Computed values

* InAgPtSc [F-43m]: HSE12 (remark: without LO-TO splitting) maximum zone-center phonon frequency (no LO-TO splitting) 216 cm^-1